{"compound": "YPdGa2", "space_group": "No. 63", "method": "r2SCAN+rVV10", "unit cell volume (16 atoms) [Å³]": 289.8}
{"compound": "caesium hexafluorozirconate (Cs2ZrF6)", "space_group": "No. 164", "method": "PBEsol", "unit cell volume (9 atoms) [Å³]": 173.8, "volume per atom [Å³]": 19.31}
{"compound": "TiRu2NbO8", "space_group": "Cmmm", "method": "PBEsol", "remark": "doubtful", "unit cell volume [Å³]": 257.6, "number of formula units Z": 2}
{"compound": "AgHgSI", "space_group": "No. 51", "method": "optB88-vdW", "remark": "doubtful: it relaxed to a cell whose proportions differ from the given one's by over 8%", "unit cell volume [Å³]": 452.2, "number of formula units Z": 4, "volume per atom [Å³]": 28.26}
{"compound": "Rb2TiCl4Br2", "space_group": "No. 139", "method": "r2SCAN+rVV10", "unit cell volume [Å³]": 507.2, "number of formula units Z": 2}
{"compound": "Sn3Si", "space_group": "No. 115", "method": "BLYP", "unit cell volume [Å³]": 138.2, "number of atoms in the cell": 4, "volume per atom [Å³]": 34.56}
{"compound": "orthorhombic barium difluoride", "method": "HSE06", "unit cell volume [Å³]": 217.9, "number of formula units Z": 4}
{"compound": "TaNb6Pd", "space_group": "No. 200", "method": "optB88-vdW", "unit cell volume (Z = 1) [Å³]": 145.1, "volume per atom [Å³]": 18.13}
{"compound": "MgCu", "space_group": "No. 221", "method": "r2SCAN", "unit cell volume [Å³]": 30.36, "number of atoms in the cell": 2}
{"compound": "SrBi2S6", "space_group": "No. 162", "method": "r2SCAN", "unit cell volume (9 atoms) [Å³]": 253.6}
{"compound": "TaV2N3", "space_group": "No. 155", "method": "r2SCAN", "unit cell volume (hexagonal axes) [Å³]": 168.0, "number of atoms in the cell": 18}
{"compound": "sodium lanthanum oxide (NaLaO2)", "space_group": "No. 166", "method": "r2SCAN", "unit cell volume (hexagonal axes) [Å³]": 192.2, "number of atoms in the cell": 12}
{"compound": "Tl7InS4", "space_group": "No. 156", "method": "SCAN+rVV10", "unit cell volume [Å³]": 351.2, "number of formula units Z": 1}
{"compound": "WC-type molybdenum mononitride", "method": "PET-OMat-S (machine-learned potential)", "unit cell volume (Z = 1) [Å³]": 20.35}
{"compound": "Rh5Pd", "space_group": "P-3m1", "method": "PBEsol", "unit cell volume (Z = 1) [Å³]": 82.03}
{"compound": "Hf3MoNb2N6", "space_group": "No. 164", "method": "r2SCAN", "unit cell volume (Z = 1) [Å³]": 132.6}
{"compound": "tantalum trialuminide (TaAl3)", "space_group": "No. 139", "method": "optB86b-vdW", "unit cell volume [Å³]": 253.2, "number of formula units Z": 4}
{"compound": "AgIn2AsTe2", "space_group": "I-4m2", "method": "r2SCAN+rVV10", "unit cell volume (Z = 2) [Å³]": 378.7, "volume per atom [Å³]": 31.56}
{"compound": "BaSrSe2O8", "space_group": "No. 164", "method": "SevenNet-0 (machine-learned potential)", "unit cell volume (12 atoms) [Å³]": 233.1}
{"compound": "SrAl4C2N2", "space_group": "No. 84", "method": "r2SCAN", "unit cell volume (Z = 2) [Å³]": 220.1}
{"compound": "dicopper sulfide (Cu2S)", "space_group": "No. 216", "method": "PBE", "unit cell volume (12 atoms) [Å³]": 179.1, "volume per atom [Å³]": 14.92}
{"compound": "MgZnO2", "space_group": "No. 12", "method": "rigid-ion Morse (force field)", "unit cell volume [Å³]": 396.0, "number of formula units Z": 8}
{"compound": "iron palladium (FePd)", "space_group": "No. 166", "method": "PET-OMat-S (machine-learned potential)", "unit cell volume (hexagonal axes, Z = 3) [Å³]": 83.29, "volume per atom [Å³]": 13.88}
{"compound": "Ruddlesden-Popper Sr2TiO4", "space_group": "I4/mmm", "method": "r2SCAN+rVV10", "unit cell volume (Z = 2) [Å³]": 188.6}
{"compound": "SrRhAl", "space_group": "P4/nmm", "method": "r2SCAN", "unit cell volume [Å³]": 142.2, "number of atoms in the cell": 6}
{"compound": "Mg2Nb2S7", "space_group": "C2/m", "method": "PBEsol", "unit cell volume (22 atoms) [Å³]": 531.2}
{"compound": "NdYC", "space_group": "No. 166", "method": "rev-vdW-DF2", "unit cell volume (hexagonal axes) [Å³]": 427.9, "number of atoms in the cell": 18, "volume per atom [Å³]": 23.77}
{"compound": "Ag2GeSiTe4", "space_group": "No. 42", "method": "MACE-MPA-0 (machine-learned potential)", "unit cell volume [Å³]": 1039, "number of formula units Z": 4}
{"compound": "rock-salt scandium(III) nitride", "space_group": "No. 225", "method": "LDA", "unit cell volume (8 atoms) [Å³]": 86.52}
{"compound": "Y2Ru4Ge2AsP", "space_group": "No. 38", "method": "PBEsol", "remark": "doubtful: it relaxed to a cell whose proportions differ from the given one's by over 8%", "unit cell volume [Å³]": 334.7, "number of formula units Z": 2, "volume per atom [Å³]": 16.73}
{"compound": "YInGa4N6", "space_group": "No. 8", "method": "PET-MAD-S 1.6+D3(BJ) (machine-learned potential)", "unit cell volume [Å³]": 306.8, "number of formula units Z": 2}
{"compound": "Ruddlesden–Popper Li2SrNb2O7", "space_group": "No. 139", "method": "SCAN", "unit cell volume (24 atoms) [Å³]": 287.5}